r2SCAN+SOC gives orthorhombic Cs₂P₃ (cesium phosphide) (#69) (remark: The undoped crystal's own electrons and holes change the coefficient by 10 μV/K or more up to 10¹⁸ per cm³ at 900 K, and the second set's often at heavier doping and lower temperature too. Those values hang on the gap, and on giving electrons and holes the same relaxation time. r2SCAN usually makes a gap too narrow. HSE06 gives these bands a gap of 1.37 eV) an intrinsic σ/τ at 600 K of 0.00018 ×10¹⁸ per Ω m s and an intrinsic σ/τ at 900 K of 0.010 ×10¹⁸ per Ω m s.

r2SCAN+rVV10 gives Sb-121 Mossbauer data on monoclinic KPd₂Sb₂ (potassium palladium antimonide) (#12) a Sb isomer shift relative to InSb of -0.37 mm/s, a Sb quadrupole coupling constant of -9.81 mm/s, a V_zz at the Sb nucleus of 22.4 ×10²¹ V/m² and a (V_xx − V_yy)/V_zz at the Sb site of 0.03.

PET-OMat-S (machine-learned potential) predicts that tetragonal ordered Ti₀.₈Zr₀.₂Fe (#123) (at 6 gigapascals) has a second-order elastic constant C44 of 72.59 GPa, a Poisson's ratio (Voigt–Reuss–Hill average) of 0.312, a longitudinal acoustic velocity (polycrystalline average) of 6.642 km s⁻¹, a speed of sound (shear waves, polycrystal) of 3.470 km s⁻¹ and a Debye temperature (elastic) of 491.0 K.

r2SCAN gives trigonal Ti₂Au₃Zn intermetallic (#164) a formation energy from the elements of -0.38 eV per atom.

r2SCAN with HSE06 band edges predicts that a F_S center in tetragonal ordered AgGa₀.₅Al₀.₅S₂ (#82) (under the most favorable growth conditions for the defect) (remark: further charges may be stable) has a defect formation energy E^f for a mid-gap Fermi level of 1.74 eV.

SevenNet-0 (machine-learned potential) gives rhombohedral CsAlC₂O₆ (#148) a G_Hill of 26.45 GPa, a Young's modulus (Voigt–Reuss–Hill average) of 66.67 GPa, a second-order elastic constant C11 of 136.8 GPa, a second-order elastic constant C12 of 20.47 GPa, a second-order elastic constant C13 of 23.75 GPa and a second-order elastic constant C33 of 50.16 GPa.

r2SCAN+rVV10 shifted to the HSE06 gap gives TlScGeCl6 (P312) an E_onset (direct absorption, α = 1/μm) of 4.21 eV, a calculated onset–gap separation (E_onset − E_gap) of 0.15 eV, an E_onset (direct absorption, α = 10/μm) of 4.24 eV, a linear absorption coefficient (direct transitions, 589 nm) of 0.00 per μm and a theoretical maximum power conversion efficiency of a 0.5 μm thick solar cell from direct absorption of 0.0 %.

r2SCAN+U+rVV10 gives trigonal NpVI₆ (neptunium vanadium iodide) (#162) a density of 5.42 g/cm3 and a ΔH_f (incl. SOC) of -0.958 eV per atom.

r2SCAN+rVV10 predicts that cubic Cu₃HfTe₄ (copper hafnium telluride) (#215) has a V_zz at the Cu nucleus of -0.81 ×10²¹ V/m², a (V_xx − V_yy)/V_zz at the Cu site of 0.00, an abs(C_Q) for Cu of 4.32 MHz, a frequency of the uppermost Cu NQR line of 2.16 MHz, a V_zz at the Hf nucleus of 0.00 ×10²¹ V/m² and a V_zz at the Te nucleus of -20.1 ×10²¹ V/m².

r2SCAN gives monoclinic Sr₂CuIn₃ intermetallic (#8) an avg. Bader vol. (Sr) of 21.0 Å³, an avg. Bader vol. (Cu) of 24.1 Å³ and an avg. Bader vol. (In) of 32.9 Å³.

r2SCAN gives Zn substituting for Pt (5-fold site) in CaPt2GaSi (Cmme) (1 in 12) an average distance from the dopant site to its 5 nearest neighbors of 2.552 Å and a change in cell volume per atom of -0.070 %.

HSE06+D3(BJ) gives trigonal TaSn₂SSe₅ (#156) ((0001) in-plane biaxial strain of -2.25%, no out-of-plane cell relaxation) an electronic density of states near the Fermi level (within about 0.2 eV) of 0.183 states/eV per atom.

r2SCAN gives tetragonal Rh₂IrZn intermetallic (#123) an ε_2^inter(0.5 eV) of 111, an ε_2^inter(0.75 eV) of 96, an ε_2^inter(1 eV) of 71, an ε_2^inter(1.25 eV) of 56, an ε_2^inter(1.5 eV) of 42 and an ε_2^inter(2 eV) of 37.

r2SCAN gives monoclinic Na₂Tl₂MnO₆ (sodium thallium manganese oxide) (#12) a paramagnetic Curie temperature θ_p of -161 K.

evGW0@PBEsol gives RbLiCuAs (P21/m) (+1% biaxial strain in the (001) plane) a calculated direct gap E_g,dir of 1.368 eV.

r2SCAN gives monoclinic Pd₆AuIn intermetallic (#12) a minimum Pd–Au interatomic distance of 2.80 Å, a d_NN(Pd–Pd) of 2.80 Å and a minimum Pd–In interatomic distance of 2.81 Å.